1. ScMn6Sn4Ge2 (space group P6/mmm): DFT (r2SCAN) unit cell volume 225.2 Å³, number of formula units Z 1, volume per atom 17.32 Å³
2. MgY2HfO6 (space group R-3): hybrid DFT (HSE06) unit cell volume (hexagonal axes) 378.9 Å³, number of atoms in the cell 30
3. CsNbI3 (space group P6_3/mmc): r²SCAN+rVV10 unit cell volume (10 atoms) 384.6 Å³, volume per atom 38.46 Å³
4. MgB2GeO6 (space group R-3): DFT-PBEsol unit cell volume (hexagonal axes) 263.0 Å³, number of formula units Z 3